First-principles data

C2H4N2Te2 [#14] by HSE06+D3 → unit-cell volume (Z = 2) 330.3 Å³
Zn2PBr [#156] by DFT (LDA) → unit-cell volume 89.80 Å³, number of formula units Z 1
PdO2 [Pnnm] by r2SCAN+rVV10 → unit-cell volume 331.5 Å³, number of atoms in the cell 30, volume per atom 11.05 Å³
B2 ScAg [#221] by DFT-PBEsol → unit-cell volume (Z = 1) 38.70 Å³
ordered Mg0.5Hg0.5Te [#160] by DFT-r2SCAN → unit-cell volume (hexagonal axes, 12 atoms) 414.4 Å³
CsK2TlF4 [#8] by DFT-r2SCAN → unit-cell volume (16 atoms) 356.2 Å³
Zn4ZrSb2As2 [P4/mmm] by PET-OMAD-S (machine-learned potential) → unit-cell volume (Z = 1) 195.7 Å³
Ca3YO4 [Cmmm] by DFT-r2SCAN → unit-cell volume (16 atoms) 219.7 Å³
HfAuIn [I4/mmm] by PET-OMat-S (machine-learned potential) → unit-cell volume (Z = 4) 267.8 Å³, volume per atom 22.32 Å³
PdAgGa2 [#123] by DFT-PBEsol → unit-cell volume (4 atoms) 61.59 Å³
ordered Mg0.25Zn0.75Te [#215] by DFT-r2SCAN → unit-cell volume (8 atoms) 238.6 Å³
Hf2ZrVZn2Ga2 [#21] by DFT-r2SCAN → unit-cell volume (16 atoms) 270.8 Å³
Rb6NiGe2O8 [#2] by PBE+U → unit-cell volume (17 atoms) 357.7 Å³
Cu [Fm-3m] by DFT-r2SCAN → unit-cell volume 45.90 Å³, number of atoms in the cell 4
La6Si3Te14 [#143] by r2SCAN+rVV10 → unit-cell volume 747.3 Å³, number of formula units Z 1
Hf2NO [R-3m] by DFT-PBEsol → unit-cell volume (hexagonal axes) 136.4 Å³, number of atoms in the cell 12
YSbSiO6 [P312] by DFT-r2SCAN → unit-cell volume 104.1 Å³, number of formula units Z 1, volume per atom 11.57 Å³
Pb2ZrSnO6 [#99] by DFT (LDA) → unit-cell volume (Z = 1) 137.3 Å³
calcium sulfate [#63] by DFT-PBEsol → unit-cell volume (Z = 4) 331.6 Å³
Ca2ZnCdP2 [#10] by DFT-r2SCAN → unit-cell volume 273.4 Å³, number of atoms in the cell 12
CrAlSi2 [#136] by DFT-r2SCAN → unit-cell volume (Z = 4) 237.3 Å³
Cu3Mo2O8(OH)2 [#2] by r2SCAN+U → unit-cell volume (17 atoms) 207.9 Å³
C22H12Se2 [#1] by r2SCAN+D3(BJ) (remark: doubtful: the cell isn't fully relaxed) → unit-cell volume (Z = 2) 773.7 Å³
ordered AlP0.75As0.25 [#8] by GFN1-xTB (tight binding) → unit-cell volume (16 atoms) 342.9 Å³
BaGa4Sn [#156] by SevenNet-0 (machine-learned potential) → unit-cell volume (6 atoms) 149.9 Å³
Au2B [P63/mmc] by DFT (LDA) → unit-cell volume (Z = 2) 82.50 Å³, volume per atom 13.75 Å³
Sc5Co4Ni [#123] by DFT-r2SCAN → unit-cell volume 155.1 Å³, number of atoms in the cell 10
In2GaAlP4 [Pmm2] by PET-OMat-S (machine-learned potential) → unit-cell volume (8 atoms) 187.9 Å³
CaRuPb2O6 [#148] by BLYP → unit-cell volume (hexagonal axes, Z = 3) 441.1 Å³
orthorhombic palladium disulfide [#61] by rVV10 → unit-cell volume 237.4 Å³, number of atoms in the cell 12
Li4TeO5 [#2] by DFT-r2SCAN → unit-cell volume (20 atoms) 182.2 Å³, volume per atom 9.110 Å³
AgHgSI [#26] by r2SCAN+rVV10 → unit-cell volume (8 atoms) 233.7 Å³